DFT results

According to HSE06 with spin–orbit coupling, the MgTe0.1875Se0.8125–ZnTe heterointerface, coherently strained to (001)-oriented ZnTe has an E_c(ZnTe) - E_c(MgTe0.1875Se0.8125) of 0.268 eV, an E_v(MgTe0.1875Se0.8125) - E_v(ZnTe) of -1.26 eV, a calculated E_g(MgTe0.1875Se0.8125) of 2.98 eV and a calculated E_g(ZnTe) of 1.99 eV. According to HSE06 with spin–orbit coupling, In0.6875Ga0.3125P/GaAs0.8125P0.1875 on GaAs(001) has an E_c(GaAs0.8125P0.1875) - E_c(In0.6875Ga0.3125P) of 0.108 eV, an E_v(In0.6875Ga0.3125P) - E_v(GaAs0.8125P0.1875) of -0.319 eV, a calculated E_g(In0.6875Ga0.3125P) of 1.670 eV and a calculated E_g(GaAs0.8125P0.1875) of 1.459 eV.